Computed values

Task: estimate the r2SCAN+rVV10 result for C10H18CuN6S2 [P-1].
Answer: EFG tensor eigenvalue Vzz for Cu -1.97 ×10²¹ V/m², Cu quadrupolar asymmetry parameter ηQ 0.26, abs(CQ) for Cu 10.5 MHz and highest Cu NQR frequency 5.29 MHz

Q: What does DFT (r2SCAN) give for Y3NbO7 [C2221, no. 20]?
A: The EFG tensor eigenvalue Vzz for Nb is 11.8 ×10²¹ V/m², the Nb quadrupolar asymmetry parameter ηQ is 0.06, the abs(CQ) for Nb is 90.9 MHz and the highest Nb NQR frequency is 15.1 MHz.